First-principles data

1. Ti3Mo3Ge2Si [P-62m]: PBEsol+DMFT γel 21.600 mJ/(mol K²)
2. NbS [P-6m2], +2.25% biaxial strain in the (0001) plane: PBEsol+DMFT γel 3.910 mJ/(mol K²)
3. V3CP [Cmcm]: PBEsol+DMFT γel 11.450 mJ/(mol K²)
4. Nb8Pd, (001) surface slab, film thickness ~14 Å, {110}-oriented with respect to the parent cubic axes, Zr in place of the outermost Nb: PBEsol+DMFT γel 30.960 mJ/(mol K²)
5. Ti3Mo2Co [P4/mmm]: PBEsol+DMFT γel 19.854 mJ/(mol K²)
6. Zr3NbAl2C2 [P3m1], -1% biaxial strain in the (0001) plane: PBEsol+DMFT γel 5.896 mJ/(mol K²)
7. TiCo5Al4 (101) surface [P4/mmm], 5.6 Å thin film: PBEsol+DMFT γel 45.38 mJ/(mol K²)
8. ZrTiSi2 [Amm2]: PBEsol+DMFT γel 3.532 mJ/(mol K²)
9. Sc2ZrPd [P4/mmm]: PBEsol+DMFT γel 11.176 mJ/(mol K²)
10. TaNbB4 [Pmmm]: PBEsol+DMFT γel 4.980 mJ/(mol K²)
11. MgTi4SnC2 [P-6m2]: PBEsol+DMFT γel 8.792 mJ/(mol K²)
12. V4CoAg [P4/mmm], on the lattice of Ti4CoAg: PBEsol+DMFT γel 62.34 mJ/(mol K²)
13. Ca2Ti2O5 [P4/mmm], on the lattice of Sr2Ti2O5: PBEsol+DMFT γel 11.925 mJ/(mol K²)
14. Mo3TeS8 [R-3m]: PBEsol+DMFT γel 66.91 mJ/(mol K²)
15. Hf3ZrRh2 [P4mm]: PBEsol+DMFT γel 11.142 mJ/(mol K²)
16. YCo2Si2 [I4/mmm]: PBEsol+DMFT γel 8.045 mJ/(mol K²)